Computed values

[r2SCAN] ordered LaGa0.8Al0.2 [P4/mmm]: daylight transmittance of a 10 nm film = 17 %, hyperbolic bandwidth = 0.00 eV, average interband contribution to Im(ε) in the 800–2500 nm range = 38
[r2SCAN] CoMnY2Si2 [P-4m2]: reflectivity at 450 nm = 39 %, reflectivity at 550 nm = 46 %, reflectivity at 633 nm = 48 %, reflectivity at 650 nm = 49 %
[r2SCAN] CuAg3F6 [P21/c]: nearest-neighbour bond length d(Cu–F) = 1.92 Å, nearest-neighbour bond length d(Ag–F) = 2.32 Å
[r2SCAN] MgCaSi [P4/nmm]: Ca-site V_zz = 0.72 ×10²¹ V/m², EFG asymmetry (Ca) = 0.00, unsigned quadrupole coupling constant (QCC) of Ca = 0.712 MHz, highest Ca NQR frequency = 0.153 MHz, Mg-site V_zz = -0.162 ×10²¹ V/m², EFG asymmetry (Mg) = 0.00